Simulation summary

C2/c GdNbO4(010) on I4/mmm CaO2(001), fit 2 / r²SCAN+rVV10 / interface separation energy: 0.699 J/m2 / shortest nearest-neighbor distance across the interface: 2.33 Å / interfacial dipole: 0.00956 eV
B-ditantalum pentoxide, oxygen-site vacancy (VO), Wyck. 8f, x/a = 0.11, y/b = 0.45, z/c = 0.97 / DD-RSH-CAM (remark: further charges may be stable) / ε(2+/+) − Ev: 4.59 eV / Ec − ε(2+/+): 1.12 eV / ε(+/0) − Ev: 5.16 eV / donor ionization energy (+/0): 0.55 eV
Ta3TiCN3 (space group P4mm) / r²SCAN+SOC / N(E) within ~0.2 eV of EF: 0.393 states/eV per atom
Sr6Sc2Al4O15 (space group C2), oxygen-site vacancy (VO), Wyckoff site 2a, (x, y, z) = (0, 0.48, 0), atomic chemical potentials minimizing the defect formation energy / r²SCAN with HSE06 band edges / formation energy (charge +2, Fermi level at VBM): -6.89 eV